formula & space group & functional & remark & result \\
\hline
Al2Zn3Ge3P8 & I-43m & r2SCAN+rVV10 & - & magnetic moment 0.00 μB per formula unit \\
Ti4K2O9 & P21/m & r2SCAN+U & - & total spin moment 0.00 μB per formula unit \\
BiCdO2Cl & P21/m & r2SCAN+D4 & - & net magnetic moment 0.00 μB per formula unit \\
orthorhombic Fe3B & - & r2SCAN meta-GGA & - & total spin moment per formula unit 7.18 μB \\
Co3CrSi4 & R3 & DFT (PBE) & another spin order may be lower & total magnetic moment 0.87 μB per formula unit \\
C15 Al2Sc & - & r2SCAN+rVV10 & - & total magnetic moment 0.00 μB/formula unit \\
Ti2Cu3TlTe5 & Cmcm & r2SCAN meta-GGA & the magnetic order is undecided & net magnetic moment 2.00 μB/formula unit \\
MoNb2TiN4 & P-6m2 & r2SCAN meta-GGA & - & net moment per formula unit 0.6 μB \\
Mo8Ga15TlO48 & Fmm2 & r2SCAN meta-GGA & - & magnetic moment per formula unit 0.00 μB \\
NiVTe2 & Pmna & r2SCAN+rVV10 & - & magnetic moment 0.00 μB per formula unit \\
CdCl2 & Pnnm & r2SCAN+D4 & - & net magnetic moment 0.00 μB/formula unit \\
LiLuO2 & Fd-3m & r2SCAN meta-GGA & - & magnetic moment 0.00 μB/formula unit \\
NiAlTeO6 & P1 & r2SCAN+U & - & magnetic moment 1.00 μB/formula unit \\
Ca3Ni8ScO16 & Pm & r2SCAN meta-GGA & - & net magnetic moment 9.00 μB/formula unit \\
SmN & P63mc & r2SCAN meta-GGA & 4f moments left out & net magnetic moment 0.00 μB per formula unit \\
FeN4 & P-1 & TM & - & total spin moment 0.00 μB/formula unit \\
NbZrBaRbO6 & F-43m & DFT-LDA & - & magnetic moment 0.00 μB per formula unit \\
Ga2Mg3Y3Si & P-62m & r2SCAN meta-GGA & - & net magnetic moment 0.00 μB/formula unit \\
La3CNCl2 & R3m & r2SCAN+rVV10 & - & magnetic moment 0.00 μB per formula unit \\
Mn2PCl & P4mm & vdW-DF-cx & - & net magnetic moment 0.00 μB/formula unit \\
Hf4AsN4Te & P2/m & r2SCAN meta-GGA & - & net moment per formula unit 0.00 μB \\
L10 PtCo & - & DFT (PBEsol) & - & total spin moment 2.20 μB per formula unit \\
Ti2V2O7 & Fd-3m & rSCAN & another spin order may be lower & magnetic moment 4.00 μB per formula unit \\
Mg2SnO4 & Cmc21 & r2SCAN0 & - & net magnetic moment per f.u. 0.00 Bohr magnetons \\
Ru5MnSc6 & Immm & r2SCAN meta-GGA & - & magnetic moment 0.00 μB per formula unit \\
Ta4In2N5 & P-6m2 & r2SCAN+rVV10 & - & net magnetic moment 1.09 μB/formula unit \\
BiTiZr & I4/mmm & r2SCAN+rVV10 & - & magnetic moment 0.00 μB per formula unit \\
Cd3Ni2Mg12 & I4/mmm & r2SCAN meta-GGA & - & net moment 0.00 μB/formula unit \\
HfSc2Se4 & Cmmm & DFT (PBEsol) & - & net moment per formula unit 0.00 μB \\
IrNi2Ge3 & Cmmm & r2SCAN meta-GGA & - & magnetic moment 0.00 μB per formula unit \\
YAl2Si2 & P-3m1 & r2SCAN meta-GGA & - & magnetic moment 0.00 μB per formula unit \\
SnMgLi2Se4 & I-4 & r2SCAN meta-GGA & - & net moment 0.00 μB/formula unit \\